First-principles data

Compound, Space group, Functional, Result
NbTa2C3, "P-3m1, trigonal", r2SCAN, conventional cell volume 67.10 Å³; number of formula units Z 1
InScAl2O6, "P21/c, monoclinic", MACE-MPA-0 (machine-learned potential), cell volume 224.3 Å³; number of formula units Z 2
LiVRuSi, "F-43m, cubic", r2SCAN, unit cell volume (16 atoms) 199.2 Å³; volume per atom 12.45 Å³
PbSi4C2Ge3, "R3m, rhombohedral", rev-vdW-DF2, volume of the conventional unit cell (hexagonal axes) 526.7 Å³; number of atoms in the cell 30; volume per atom 17.56 Å³